| crystal | symmetry | functional | result |
|---|---|---|---|
| C28H38Br2Cu2N2P2PtS2 | P-1, #2 | r2SCAN+rVV10 | electron density of states mass 3.4 m_e; effective density of conduction states at 300 K 1.6e+20 per cm³; distance to the next conduction band 0.43 eV; hole mass 3.7 m_e; hole density of states mass 5.3 m_e; effective density of valence states at 300 K 3e+20 per cm³ |
| K3NaFeCl6 | C2/c, #15 | r2SCAN+U+rVV10 | electron density of states mass 18 m_e; effective density of conduction states at 300 K 2e+21 per cm³; distance to the next conduction band of its spin 0.18 eV; hole density of states mass 21 m_e; effective density of valence states at 300 K 2.3e+21 per cm³; distance to the next valence band of its spin 0.65 eV |
| Nb3OBr7 | P3m1, #156 | r2SCAN+rVV10 | electron density of states mass 5.6 m_e; effective density of conduction states at 300 K 3.3e+20 per cm³; distance to the next conduction band 0.91 eV; hole mass 6.2 m_e; hole density of states mass 14 m_e; effective density of valence states at 300 K 1.3e+21 per cm³ |
| Ba3GeS5 | I4/mcm | r2SCAN+rVV10 | electron density of states mass 0.59 m_e; effective density of conduction states at 300 K 1.1e+19 per cm³; distance to the next conduction band 0.31 eV; hole mass 0.82 m_e; hole density of states mass 0.87 m_e; effective density of valence states at 300 K 2e+19 per cm³ |
| Ag2CuPS4 | I-4, #82 | r2SCAN meta-GGA | electron density of states mass 0.24 m_e; effective density of conduction states at 300 K 2.9e+18 per cm³; distance to the next conduction band 0.82 eV; hole mass 1.2 m_e; hole density of states mass 3.3 m_e; effective density of valence states at 300 K 1.5e+20 per cm³ |
| Ca2VO3 | Immm, #71 | r2SCAN+U | electron density of states mass 1.6 m_e; effective density of conduction states at 300 K 5e+19 per cm³; distance to the next conduction band of its spin 0.27 eV; hole mass 5.7 m_e; hole density of states mass 9.7 m_e; effective density of valence states at 300 K 7.6e+20 per cm³ |
| BaSrSiO4 | P21/m | r2SCAN meta-GGA | electron density of states mass 0.51 m_e; effective density of conduction states at 300 K 9e+18 per cm³; distance to the next conduction band 0.70 eV; hole mass 6.8 m_e; hole density of states mass 11 m_e; effective density of valence states at 300 K 9e+20 per cm³ |
| BaTaH7 | P21 | r2SCAN meta-GGA | electron density of states mass 1.1 m_e; effective density of conduction states at 300 K 2.8e+19 per cm³; distance to the next conduction band 0.83 eV; hole mass 1.6 m_e; hole density of states mass 3.5 m_e; effective density of valence states at 300 K 1.7e+20 per cm³ |
| TaBrCl4 | P-1 | r2SCAN+rVV10 | electron density of states mass 9.7 m_e; effective density of conduction states at 300 K 7.6e+20 per cm³; distance to the next conduction band 0.06 eV; hole mass 11 m_e; hole density of states mass 12 m_e; effective density of valence states at 300 K 1.1e+21 per cm³ |
| In5S5Cl | P2_1/m, #11 | r2SCAN meta-GGA | electron density of states mass 0.90 m_e; effective density of conduction states at 300 K 2.2e+19 per cm³; distance to the next conduction band 0.06 eV; hole mass 1.3 m_e; hole density of states mass 1.8 m_e; effective density of valence states at 300 K 5.8e+19 per cm³ |
| Li3NpV2S6 | C2/m, #12 | r2SCAN meta-GGA | electron density of states mass 13 m_e; effective density of conduction states at 300 K 1.1e+21 per cm³; distance to the next conduction band of its spin 0.56 eV; hole mass 9.9 m_e; hole density of states mass 13 m_e; effective density of valence states at 300 K 1.2e+21 per cm³ |
| InV3O9 | C2/c, #15 | r2SCAN meta-GGA | electron density of states mass 5.2 m_e; effective density of conduction states at 300 K 3e+20 per cm³; distance to the next conduction band 0.07 eV; hole mass 11 m_e; hole density of states mass 12 m_e; effective density of valence states at 300 K 1e+21 per cm³ |
| MgTiRhGa | F-43m, #216 | r2SCAN meta-GGA | electron density of states mass 3.6 m_e; effective density of conduction states at 300 K 1.7e+20 per cm³; distance to the next conduction band 0.36 eV; hole mass 1.2 m_e; hole density of states mass 5.9 m_e; effective density of valence states at 300 K 3.6e+20 per cm³ |
| RbGd(SeO4)2 | C2/m | r2SCAN meta-GGA | electron density of states mass 0.44 m_e; effective density of conduction states at 300 K 7.2e+18 per cm³; distance to the next conduction band of its spin 1.15 eV; distance to the conduction bottom of the other spin 0.10 eV; hole mass 7.5 m_e; hole density of states mass 11 m_e |
| PbZn(SeO4)2 | R-3, #148 | r2SCAN meta-GGA | electron density of states mass 0.64 m_e; effective density of conduction states at 300 K 1.3e+19 per cm³; distance to the next conduction band 1.25 eV; hole mass 5.0 m_e; hole density of states mass 15 m_e; effective density of valence states at 300 K 1.4e+21 per cm³ |
| Th(NO3)2(OH)2·2H2O | C2/c, #15 | r2SCAN+rVV10 | electron density of states mass 6.2 m_e; effective density of conduction states at 300 K 3.8e+20 per cm³; distance to the next conduction band 0.07 eV; hole mass 24 m_e; hole density of states mass 22 m_e; effective density of valence states at 300 K 2.7e+21 per cm³ |
| Sr2ZnInO5 | Cmc2_1, #36 | r2SCAN meta-GGA | electron density of states mass 3.0 m_e; effective density of conduction states at 300 K 1.3e+20 per cm³; distance to the next conduction band of its spin 0.00 eV; distance to the conduction bottom of the other spin 2.37 eV; hole mass 2.5 m_e; hole density of states mass 2.1 m_e |
| ZnCr2O7 | P2_1, #4 | r2SCAN meta-GGA | electron density of states mass 7.4 m_e; effective density of conduction states at 300 K 5e+20 per cm³; distance to the next conduction band 0.00 eV; hole mass 5.0 m_e; hole density of states mass 8.1 m_e; effective density of valence states at 300 K 5.8e+20 per cm³ |
| K4U5O15(TeO3)2 | P-1 | r2SCAN meta-GGA | electron density of states mass 27 m_e; effective density of conduction states at 300 K 3.6e+21 per cm³; distance to the next conduction band 0.00 eV; hole mass 5.4 m_e; hole density of states mass 4.6 m_e; effective density of valence states at 300 K 2.5e+20 per cm³ |
| BiCrAsO6 | C2, #5 | r2SCAN+U | electron density of states mass 8.1 m_e; effective density of conduction states at 300 K 5.7e+20 per cm³; distance to the next conduction band of its spin 1.56 eV; hole mass 1.2 m_e; hole density of states mass 1.2 m_e; effective density of valence states at 300 K 3.3e+19 per cm³ |
| cubic double perovskite Sr2CdWO6 | Fm-3m, #225 | r2SCAN meta-GGA | electron density of states mass 5.0 m_e; effective density of conduction states at 300 K 2.8e+20 per cm³; distance to the next conduction band 0.50 eV; hole mass 0.72 m_e; hole density of states mass 7.9 m_e; effective density of valence states at 300 K 5.6e+20 per cm³ |
| Rb2PdPt2S4 | Fmmm | r2SCAN+rVV10 | electron density of states mass 1.7 m_e; effective density of conduction states at 300 K 5.5e+19 per cm³; distance to the next conduction band 0.81 eV; hole mass 1.3 m_e; hole density of states mass 1.3 m_e; effective density of valence states at 300 K 3.6e+19 per cm³ |
| Tl4BiPa3O12 | Im-3m | r2SCAN meta-GGA | electron density of states mass 0.89 m_e; effective density of conduction states at 300 K 2.1e+19 per cm³; distance to the next conduction band 1.46 eV; hole mass 0.73 m_e; hole density of states mass 1.8 m_e; effective density of valence states at 300 K 6.2e+19 per cm³ |
| TlMgGaO4 | R3m | r2SCAN meta-GGA | electron density of states mass 0.25 m_e; effective density of conduction states at 300 K 3.1e+18 per cm³; distance to the next conduction band 3.19 eV; hole mass 3.4 m_e; hole density of states mass 11 m_e; effective density of valence states at 300 K 8.6e+20 per cm³ |